Simulation summary

r2SCAN+rVV10 gives monolayer WSe2 on NiSi2(111) an unrelaxed work of separation W_sep of 0.358 J/m^2, an interfacial spacing of 3.219 Å, a work function Φ of the contact of 4.644 eV and a change in vacuum level upon adsorption of the 2D material of -0.214 eV.
r2SCAN+rVV10 gives a HfN(100) contact to ML GaTe an unrelaxed work of separation W_sep of 1.089 J/m^2, an interfacial spacing of 3.01 Å, a work function Φ of the contact of 2.285 eV and a change in vacuum level upon adsorption of the 2D material of 1.690 eV.
r2SCAN+rVV10 predicts that a Nb(110) contact to ML MoSSe (S side down) has an unrelaxed work of separation W_sep of 2.126 J/m^2, an interfacial spacing of 2.19 Å, a work function Φ of the contact of 4.723 eV and a change in vacuum level upon adsorption of the 2D material of -0.491 eV.
r2SCAN+rVV10 predicts that monolayer GaS on PtTe2 has an unrelaxed work of separation W_sep of 0.221 J/m^2, an interfacial spacing of 3.60 Å, a work function Φ of the contact of 4.38 eV and a change in vacuum level upon adsorption of the 2D material of -0.0747 eV.
r2SCAN+rVV10 predicts that a TaS2 contact to ML phosphorene has an unrelaxed work of separation W_sep of 0.331 J/m^2, an interfacial spacing of 3.33 Å, a work function Φ of the contact of 6.11 eV and a change in vacuum level upon adsorption of the 2D material of -0.815 eV.
r2SCAN+rVV10 gives a Ta(110) contact to ML α-In2Se3 (tetrahedral In down) (remark: the sheet didn't stay whole) an unrelaxed work of separation W_sep of 5.53 J/m^2, an interfacial spacing of 1.93 Å, a work function Φ of the contact of 4.97 eV and a change in vacuum level upon adsorption of the 2D material of 0.506 eV.
r2SCAN+rVV10 predicts that an Os(0001) contact to ML phosphorene (remark: the sheet didn't stay whole) has an unrelaxed work of separation W_sep of 3.40 J/m^2, an interfacial spacing of 2.02 Å, a work function Φ of the contact of 5.52 eV and a change in vacuum level upon adsorption of the 2D material of -1.25 eV.
r2SCAN+rVV10 predicts that a Ta(100) contact to ML SnSe (remark: the sheet didn't stay whole) has an unrelaxed work of separation W_sep of 4.191 J/m^2, a work function Φ of the contact of 3.918 eV and a change in vacuum level upon adsorption of the 2D material of 0.540 eV.
r2SCAN+rVV10 gives a NiTe2 contact to ML GeS an unrelaxed work of separation W_sep of 0.360 J/m^2, an interfacial spacing of 3.19 Å, a work function Φ of the contact of 4.65 eV and a change in vacuum level upon adsorption of the 2D material of -0.0840 eV.
r2SCAN+rVV10 predicts that a Pt(100) contact to ML antimonene has an unrelaxed work of separation W_sep of 2.361 J/m^2, an interfacial spacing of 2.19 Å, a work function Φ of the contact of 5.813 eV and a change in vacuum level upon adsorption of the 2D material of -1.240 eV.
r2SCAN+rVV10 predicts that an Al(110) contact to ML phosphorene has an unrelaxed work of separation W_sep of 0.940 J/m^2, an interfacial spacing of 2.49 Å and a work function Φ of the contact of 4.15 eV.
r2SCAN+rVV10 predicts that monolayer WS2 on CoSi2(110) has an unrelaxed work of separation W_sep of 0.398 J/m^2, an interfacial spacing of 3.005 Å, a work function Φ of the contact of 5.010 eV and a change in vacuum level upon adsorption of the 2D material of -0.315 eV.
r2SCAN+rVV10 gives a Co(10-10) contact to ML GaTe an unrelaxed work of separation W_sep of 1.04 J/m^2, an interfacial spacing of 2.26 Å, a work function Φ of the contact of 4.82 eV and a change in vacuum level upon adsorption of the 2D material of -0.650 eV.
r2SCAN+rVV10 gives monolayer MoSe2 on Ir(110) an unrelaxed work of separation W_sep of 1.48 J/m^2, an interfacial spacing of 2.33 Å and a work function Φ of the contact of 4.96 eV.
r2SCAN+rVV10 predicts that monolayer WSSe (S side down) on Pd(110) has an unrelaxed work of separation W_sep of 1.540 J/m^2, an interfacial spacing of 2.158 Å and a work function Φ of the contact of 4.815 eV.
r2SCAN+rVV10 predicts that a Sb(0001) contact to ML PdS2 has an unrelaxed work of separation W_sep of 0.337 J/m^2, an interfacial spacing of 2.847 Å, a work function Φ of the contact of 4.411 eV and a change in vacuum level upon adsorption of the 2D material of 0.107 eV.
r2SCAN+rVV10 predicts that a Mg(0001) contact to ML HfS2 has an unrelaxed work of separation W_sep of 0.622 J/m^2, an interfacial spacing of 2.47 Å, a work function Φ of the contact of 3.90 eV and a change in vacuum level upon adsorption of the 2D material of 1.14 eV.
r2SCAN+rVV10 predicts that a Rh(110) contact to ML SnS (remark: the sheet didn't stay whole) has an unrelaxed work of separation W_sep of 3.524 J/m^2, an interfacial spacing of 1.607 Å and a work function Φ of the contact of 4.520 eV.
r2SCAN+rVV10 predicts that monolayer phosphorene on Ta(110) (remark: the sheet didn't stay whole) has an unrelaxed work of separation W_sep of 5.31 J/m^2, an interfacial spacing of 1.75 Å, a work function Φ of the contact of 4.99 eV and a change in vacuum level upon adsorption of the 2D material of -1.15 eV.
r2SCAN+rVV10 gives monolayer GaS on Os(10-10) (remark: the sheet didn't stay whole) an unrelaxed work of separation W_sep of 1.687 J/m^2, an interfacial spacing of 2.124 Å, a work function Φ of the contact of 5.132 eV and a change in vacuum level upon adsorption of the 2D material of -0.619 eV.
r2SCAN+rVV10 predicts that a Cu(111) contact to ML BiOBr has an unrelaxed work of separation W_sep of 0.412 J/m^2, an interfacial spacing of 2.821 Å, a work function Φ of the contact of 5.002 eV and a change in vacuum level upon adsorption of the 2D material of -0.555 eV.
r2SCAN+rVV10 predicts that a Re(0001) contact to ML PtS2 has an unrelaxed work of separation W_sep of 1.885 J/m^2, an interfacial spacing of 2.223 Å, a work function Φ of the contact of 5.210 eV and a change in vacuum level upon adsorption of the 2D material of 0.120 eV.
r2SCAN+rVV10 predicts that a TiSe2 contact to ML PtTe2 has an unrelaxed work of separation W_sep of 0.288 J/m^2, an interfacial spacing of 3.40 Å, a work function Φ of the contact of 5.52 eV and a change in vacuum level upon adsorption of the 2D material of -0.631 eV.
r2SCAN+rVV10 gives a TiN(110) contact to ML ZrSe2 an unrelaxed work of separation W_sep of 1.549 J/m^2, an interfacial spacing of 2.504 Å, a work function Φ of the contact of 3.071 eV and a change in vacuum level upon adsorption of the 2D material of 1.910 eV.
r2SCAN+rVV10 predicts that monolayer MoSSe (Se side down) on Ag(111) has an unrelaxed work of separation W_sep of 0.681 J/m^2, an interfacial spacing of 2.799 Å, a work function Φ of the contact of 4.581 eV and a change in vacuum level upon adsorption of the 2D material of 0.394 eV.
r2SCAN+rVV10 predicts that an IrTe2 contact to ML PtSe2 has an unrelaxed work of separation W_sep of 0.349 J/m^2, an interfacial spacing of 3.16 Å and a work function Φ of the contact of 5.14 eV.
r2SCAN+rVV10 predicts that monolayer h-BN on TaSe2 has an unrelaxed work of separation W_sep of 0.272 J/m^2, an interfacial spacing of 3.453 Å, a work function Φ of the contact of 5.607 eV and a change in vacuum level upon adsorption of the 2D material of -0.180 eV.
r2SCAN+rVV10 predicts that an Ag(110) contact to ML SnSe has an unrelaxed work of separation W_sep of 0.972 J/m^2, an interfacial spacing of 2.29 Å, a work function Φ of the contact of 4.22 eV and a change in vacuum level upon adsorption of the 2D material of -0.228 eV.
r2SCAN+rVV10 predicts that a ZrSiSe contact to ML HfS2 has an unrelaxed work of separation W_sep of 0.261 J/m^2, an interfacial spacing of 3.32 Å, a work function Φ of the contact of 4.89 eV and a change in vacuum level upon adsorption of the 2D material of 0.272 eV.
r2SCAN+rVV10 gives a Cu(100) contact to ML ZrS3 (remark: the sheet didn't stay whole) an unrelaxed work of separation W_sep of 2.197 J/m^2, an interfacial spacing of 2.136 Å, a work function Φ of the contact of 4.651 eV and a change in vacuum level upon adsorption of the 2D material of 0.340 eV.
r2SCAN+rVV10 gives a Zr(0001) contact to ML GaTe (remark: the sheet didn't stay whole) an unrelaxed work of separation W_sep of 3.379 J/m^2, an interfacial spacing of 2.278 Å, a work function Φ of the contact of 4.348 eV and a change in vacuum level upon adsorption of the 2D material of 0.185 eV.
r2SCAN+rVV10 gives an AuIn2(111) contact to ML MoS2 an unrelaxed work of separation W_sep of 0.475 J/m^2, an interfacial spacing of 2.73 Å, a work function Φ of the contact of 4.21 eV and a change in vacuum level upon adsorption of the 2D material of 0.446 eV.